Compound; Symmetry; Case; Functional; Result
tetragonal Ru2CaP2; #139; potassium dopant on a calcium site (K_Ca), on 1 of 5 sublattice sites; PBEsol; DOS within ~0.4 eV of EF 0.321 states/eV per atom
tetragonal CoNb2Ta2; #139; -; vdW-DF-C09; DOS within ~0.4 eV of EF 0.912 states/eV per atom
rhombohedral Pd6Ba2GeAs; #166; -; PBEsol; DOS within ~0.4 eV of EF 0.377 states/eV per atom
hexagonal Os2B3; #194; molybdenum dopant on an osmium site (Mo_Os), on 1 of 16 sublattice sites; r2SCAN; DOS within ~0.4 eV of EF 0.169 states/eV per atom
TaNb2Mo3; P2/m; -; WC; DOS within ~0.4 eV of EF 0.725 states/eV per atom
trigonal Ga2NbZr3C2; #156; -; HSE06; DOS within ~0.4 eV of EF 0.279 states/eV per atom
hexagonal ordered Hf0.5Ti0.5S2; #187; 1/1 superlattice; LDA; DOS within ~0.4 eV of EF 0.457 states/eV per atom
FeB-type HfSi; -; -; optB88-vdW; DOS within ~0.4 eV of EF 0.266 states/eV per atom
bcc V; -; -; vdW-DF3-opt2; DOS within ~0.4 eV of EF 1.656 states/eV per atom
tetragonal W5Ta4; #139; -; PBEsol; DOS within ~0.4 eV of EF 0.648 states/eV per atom
monoclinic SnNb3O8; #3; -; LDA; DOS within ~0.4 eV of EF 0.397 states/eV per atom
tetragonal Sn3AlIr4La2; #115; -; r²SCAN+SOC; DOS within ~0.4 eV of EF 0.570 states/eV per atom
tetragonal Ti2Zr3Mg; #123; manganese dopant on a magnesium site (Mn_Mg), on 1 of 4 sublattice sites; r²SCAN+rVV10; "DOS within ~0.4 eV of EF 1.120 states/eV per atom; spin polarization around the Fermi energy -1.40 %; M_tot per cell 4.242 μ_B; maximum local spin moment 4.338 μ_B"
Ta3WTi2C6; P-3m1; -1% uniaxial strain along [11-20]; r²SCAN+rVV10; "DOS within ~0.4 eV of EF 0.311 states/eV per atom; energy relative to the unstrained structure 1.689 meV per atom; uniaxial stress σ (positive in tension) -5.297 GPa"
monoclinic Rh2BaSi2; #14; cobalt dopant on a rhodium site (Co_Rh) (site 2 of 2), 6.25% Co-doped; BEEF-vdW; DOS within ~0.4 eV of EF 0.350 states/eV per atom
orthorhombic La2Zn2GeSn; #38; -; HSE06; DOS within ~0.4 eV of EF 0.527 states/eV per atom
trigonal Pt2VS2Se4; #156; ferromagnetic (0001) sheets with alternating magnetization; r²SCAN+D3(BJ); "DOS within ~0.4 eV of EF 0.325 states/eV per atom; maximum local spin moment 1.549 μ_B; energy relative to the solution obtained from ferromagnetic initial spins -0.01 meV per V atom"
güggenite (Cu2MgO3); -; strained +4.5% in shear between [100] and [001]; SCAN; DOS within ~0.4 eV of EF 0.348 states/eV per atom
tetragonal In3Sc2Sr; #123; cadmium dopant on an indium site (Cd_In) (14-fold site), on 1 of 12 sublattice sites; r2SCAN; DOS within ~0.4 eV of EF 0.638 states/eV per atom
trigonal VMoTiO6; #163; -; PBEsol; "DOS within ~0.4 eV of EF 0.497 states/eV per atom; spin polarization around the Fermi energy 41.49 %; maximum local spin moment 1.368 μ_B"
tetragonal CuAlCo4Ti2; #123; P = 10 GPa; PBEsol; DOS within ~0.4 eV of EF 0.412 states/eV per atom
monoclinic Zr4N5; #12; -; PBEsol; DOS within ~0.4 eV of EF 0.196 states/eV per atom
trigonal CuSrTeO6; #149; -; r²SCAN+D3(BJ)-ATM; "DOS within ~0.4 eV of EF 0.286 states/eV per atom; spin polarization around the Fermi energy 92.15 %; maximum local spin moment 0.543 μ_B"
tetragonal SnTiSc2N; #123; iron dopant on a tin site (Fe_Sn), 25% Fe-doped; HSE06; DOS within ~0.4 eV of EF 0.421 states/eV per atom